DFT results

K₂CaTiS₄ (potassium calcium titanium sulfide) [P2/m] | r²SCAN | direction-averaged hole mass m_h (harmonic mean): 0.530 m_0
Ga₂Sb₂TeS₃Se₂ [P1] | WC | direction-averaged hole mass m_h (harmonic mean): 1.408 m_0
ZnNiO₂ (zinc nickel oxide) [Pmmm] | GGA-PBEsol (remark: doubtful) | direction-averaged hole mass m_h (harmonic mean): 1.479 m_0
dimorphite (tetraarsenic trisulfide), under biaxial strain of +1% in the (001) plane, other dimensions fixed | r2SCAN+D3(BJ) | direction-averaged hole mass m_h (harmonic mean): 2.102 m_0
In2Ga3P4As [Imm2] | MVS | direction-averaged hole mass m_h (harmonic mean): 0.275 m_0
Zn₂CrAl₃O₈ (zinc chromium aluminum oxide) [R3̄m] | PBEsol+U (remark: doubtful) | direction-averaged hole mass m_h (harmonic mean): 4.886 m_0
SrYF₅ (strontium yttrium fluoride) [P4/mmm], in the SrLaF₅ lattice | r²SCAN (remark: doubtful) | direction-averaged hole mass m_h (harmonic mean): 3.651 m_0
Ba₃In₄O₉ (barium indium oxide) [R32] | GGA-PBEsol (remark: doubtful) | direction-averaged hole mass m_h (harmonic mean): 1.539 m_0
Ba2La2O5 [P21/c], +1.5% biaxial strain in the (001) plane | r²SCAN (remark: doubtful) | direction-averaged hole mass m_h (harmonic mean): 3.059 m_0
ZnMgSi₂Sb₂P₂ [C2] | N12 | direction-averaged hole mass m_h (harmonic mean): 0.231 m_0 | mixing energy relative to MgZnSi₂P₄ and MgZnSi₂Sb₄ in the I4̄ structure: 61.22 meV atom⁻¹
Kr [Im-3m] | TASK (remark: doubtful) | direction-averaged hole mass m_h (harmonic mean): 3.731 m_0
LiScBaSSe₂ [Cmcm] | GGA-PBEsol | direction-averaged hole mass m_h (harmonic mean): 0.419 m_0
Ga₂Mg₂Se₃Te₂ [P3̄m1] | r2SCAN+D3(BJ) | direction-averaged hole mass m_h (harmonic mean): 0.457 m_0
Rb5CuSbAs [R3m] | GGA-PBEsol | direction-averaged hole mass m_h (harmonic mean): 1.103 m_0 | G_Hill: 5.56 GPa | Young's modulus (Voigt–Reuss–Hill average): 14.96 GPa | elastic tensor component C11: 29.15 GPa | elastic tensor component C12: 13.86 GPa
Al₂GaPAs₂ [P3m1] | GGA-PBEsol | direction-averaged hole mass m_h (harmonic mean): 0.197 m_0 | G_Hill: 42.84 GPa | Young's modulus (Voigt–Reuss–Hill average): 108.2 GPa | elastic tensor component C11: 141.7 GPa | elastic tensor component C12: 48.07 GPa
C₆H₈FNTe₂ [P4₁] | rVV10 | direction-averaged hole mass m_h (harmonic mean): 1.828 m_0
Mg₅SSe₄ [I4/mmm] | r²SCAN | direction-averaged hole mass m_h (harmonic mean): 0.434 m_0
Sr2TaNbF14 [Pm] | GGA-PBEsol | direction-averaged hole mass m_h (harmonic mean): 3.948 m_0 | G_Hill: 27.26 GPa | Young's modulus (Voigt–Reuss–Hill average): 70.05 GPa | highest phonon frequency at q = 0 for the cell used in the calculation: 646.9 cm-1 | mixing energy relative to SrTaF₇ and SrNbF₇ in the P21/m structure: 0.002 meV atom⁻¹ | Poisson's ratio (Voigt–Reuss–Hill average): 0.285
Mg2AlGa3O8 [R-3m] | SG4 | direction-averaged hole mass m_h (harmonic mean): 1.413 m_0 | G_Hill: 81.85 GPa | Young's modulus (Voigt–Reuss–Hill average): 213.2 GPa | highest phonon frequency at q = 0 for the cell used in the calculation: 692.7 cm-1 | mixing energy relative to MgAl₂O₄ and MgGa₂O₄ in the Fd3̄m structure: 5.360 meV atom⁻¹ | Poisson's ratio (Voigt–Reuss–Hill average): 0.302
B7P4Sb3 [R3m] | r²SCAN (remark: doubtful: the gap is so narrow that the bands may be inverted) | direction-averaged hole mass m_h (harmonic mean): 0.298 m_0
MgSiAsP [P1], P1 ordered phase, 58% dissimilar pairs | SCAN | direction-averaged hole mass m_h (harmonic mean): 0.334 m_0 | total-energy difference E − E(ordered I212121): -0.214 meV atom⁻¹
CaAsS₃ [R3̄] | LDA | direction-averaged hole mass m_h (harmonic mean): 1.335 m_0 | G_Hill: 16.49 GPa | Young's modulus (Voigt–Reuss–Hill average): 41.73 GPa | elastic tensor component C11: 77.70 GPa | elastic tensor component C12: 26.77 GPa | elastic tensor component C13: 14.57 GPa
LiNbO3-type magnesium titanium trioxide [R3c], uniaxially strained by +2.25% along [11̄00], zero transverse strain | MGGAC | direction-averaged hole mass m_h (harmonic mean): 2.129 m_0
C₂H₄Bi₄ [Cc] | PBEsol+D3 (remark: doubtful) | direction-averaged hole mass m_h (harmonic mean): 0.350 m_0
Cs3F2Cl [P-3m1] | TM (remark: doubtful) | direction-averaged hole mass m_h (harmonic mean): 3.951 m_0
BaSr₂MgTe₄ (barium strontium magnesium telluride) [P2/m] | WC | direction-averaged hole mass m_h (harmonic mean): 0.295 m_0
InSiTe₃, isolated sheet | GLLB-SC | direction-averaged hole mass m_h (harmonic mean): 0.358 m_0
Mg₃Cd₅Se₄Te₄ [R3m] | GGA-PBEsol | direction-averaged hole mass m_h (harmonic mean): 0.290 m_0
ErBaB₂O₆ [R3̄] | r²SCAN (remark: doubtful: the gap is so narrow that the bands may be inverted) | direction-averaged hole mass m_h (harmonic mean): 1.621 m_0
Mg₃HgTe₃Se [Pm] | TM | direction-averaged hole mass m_h (harmonic mean): 0.288 m_0 | mixing energy relative to HgMg₃Te₄ and HgMg₃Se₄ in the Amm2 structure: 13.81 meV atom⁻¹
Pd₂Ti₂GeSi [R3m] | TASK | direction-averaged hole mass m_h (harmonic mean): 0.721 m_0
NbGaF₆ (niobium gallium fluoride) [R3̄] | r²SCAN (remark: doubtful) | direction-averaged hole mass m_h (harmonic mean): 1.047 m_0